DFT results

r2SCAN with HSE06 band edges run on Ag4HgGe2S7 (Cc), Ge vacancy, site 4a at 0.35 0.33 0.78, in the growth that favours it most (remark: further charges may be stable) finished: charge-state -4 formation energy (EF at the VB maximum) = 7.07 eV
r2SCAN with HSE06 band edges run on Ba1 O3 Te1 (P21/m), oxygen interstitial (O_i), in the growth environment that most promotes this defect (remark: further charges may be stable) finished: charge-state 0 formation energy (EF at the VB maximum) = 2.22 eV, charge-state -1 formation energy (EF at the VB maximum) = 3.58 eV, charge-state -2 formation energy (EF at the VB maximum) = 6.08 eV
r2SCAN with HSE06 band edges run on GaAl3As4 (P-43m), interstitial As, in the growth that favours it most (remark: further charges may be stable) finished: charge-state +3 formation energy (EF at the VB maximum) = 2.78 eV, charge-state +2 formation energy (EF at the VB maximum) = 2.65 eV, charge-state +1 formation energy (EF at the VB maximum) = 2.46 eV, charge-state 0 formation energy (EF at the VB maximum) = 3.63 eV, charge-state -1 formation energy (EF at the VB maximum) = 4.62 eV
r2SCAN with HSE06 band edges run on YSeF (P21/m), Zr on Y's site, site 2e at 0.54 0.25 0.37, in the growth that favours it most finished: charge-state +1 formation energy (EF at the VB maximum) = -1.42 eV, charge-state 0 formation energy (EF at the VB maximum) = 0.68 eV, charge-state -1 formation energy (EF at the VB maximum) = 3.38 eV, charge-state -2 formation energy (EF at the VB maximum) = 6.47 eV, charge-state -3 formation energy (EF at the VB maximum) = 10.22 eV